compound & method & remark & result \\
\hline
Pb$_{0.5}$Sr$_{0.5}$HfO$_{3}$/BiYO$_{3}$, (001) orientation, at the in-plane lattice constant of La$_{0.5}$Y$_{0.5}$LuO$_{3}$ & a dielectric-dependent hybrid + SOC & - & VBO (Pb0.5Sr0.5HfO3 − BiYO3) -0.281 eV; computed band gap E$_{g}$ of Pb0.5Sr0.5HfO3 4.333 eV; computed band gap E$_{g}$ of BiYO$_{3}$ 3.598 eV \\
β-In$_{0.25}$Al$_{0.75}$GaO$_{3}$/β-Al$_{0.75}$In$_{0.5}$Ga$_{0.75}$O$_{3}$, (001) orientation, at the in-plane lattice constant of β-Ga$_{2}$O$_{3}$ & a dielectric-dependent hybrid + SOC & this method failed a lab check: barrier for holes & VBO (β-In0.25Al0.75GaO3 − β-Al0.75In0.5Ga0.75O3) -0.154 eV \\